Computed values

formula  space group  method  result
Zr3IrPt2Zn3  P-62m  r²SCAN  elastic constant (C11) 241 GPa; elastic constant (C12) 139 GPa; elastic constant (C13) 150 GPa; elastic constant (C33) 130 GPa; elastic constant (C44) 68.1 GPa
LiYCuIn  F-43m  r²SCAN  absorption of a small sphere in water (400 to 700 nm) 13 μm²/μm³; absorption of a small sphere in water (700 to 1350 nm) 5.0 μm²/μm³
Ba3Ga2N4  Pnna  r²SCAN  nearest neighbours (Ga–N) 1.97 Å; nearest neighbours (Ba–N) 2.62 Å
NbV6Mo2  C2/m  r²SCAN  plasma frequency 5.10 eV; rms Fermi velocity 3.44 ×10⁵ m/s; resistivity times mean free path 7.12 ×10⁻¹⁶ Ω m²; lowest plasma frequency 4.17 eV; highest plasma frequency 6.39 eV; resistivity times mean free path along best axis 4.52 ×10⁻¹⁶ Ω m²
Cu2MgIn2S5  Cm  r²SCAN+rVV10  density 4.23 g/cm³; energy above competing phases 29 meV/atom; cohesive energy 3.88 eV/atom
TiFeSi  Pnma  r²SCAN  Curie temperature 673 K; mean field temperature 1000 K; Curie Weiss temperature 1000 K; magnon bandwidth 420 meV
Mg2GeSe4  I-42m  r²SCAN+rVV10  isochoric specific heat at 298 K 0.370 J/(g K)
GdYAg2O4  P-3m1  r²SCAN  electrons per atom (filled shells, Y 4d) 1.2; band centre from the valence band top (filled shells, Y 4d) -2.76 eV; electrons per atom (filled shells, O 2p) 5.0; band centre from the valence band top (filled shells, O 2p) -2.37 eV
Sr2TeI2  R-3m  SevenNet-0+D3(BJ) (machine-learned potential)  bulk modulus 18 GPa
PdInSn  F-43m  LDA  volume 21.5 Å³ per atom
RbLiCoI4  P2_1/m  r²SCAN+U+rVV10  quadrupole coupling size (Li) 0.030 MHz; highest NQR line (Li) 0.017 MHz; field gradient Vzz (Co) 0.91 ×10²¹ V/m²; field gradient's asymmetry (Co) 0.60; quadrupole coupling size (Co) 9.29 MHz; highest NQR line (Co) 1.92 MHz
SrIrSn3  I4mm  r²SCAN  shear modulus 28.3 GPa; Young's modulus 75.6 GPa; Poisson ratio 0.33; density 8.19 g/cm³; hydrostatic bulk modulus 75.4 GPa; universal anisotropy index 0.25
ZnIn2SnF6  R-3  r²SCAN  electron mass (in the ab plane) 0.75 m_e; electron mass (along c) 0.33 m_e
AcBiCr2O6  R3  r²SCAN+U  energy above hull 12 meV/atom; density 8.69 g/cm³; formation energy with spin-orbit coupling -2.474 eV/atom
TlAgTe  Pnma  r²SCAN+rVV10 and r²SCAN  strongest infrared line 110 cm-1; strongest infrared line's intensity 118 km/mol; total infrared intensity 441 km/mol; highest polar longitudinal frequency 135 cm-1
NbVW4  P4/mmm  r²SCAN  elastic constant (C11) 476 GPa; elastic constant (C12) 171 GPa; elastic constant (C13) 176 GPa; elastic constant (C33) 464 GPa; elastic constant (C44) 102 GPa; elastic constant (C66) 106 GPa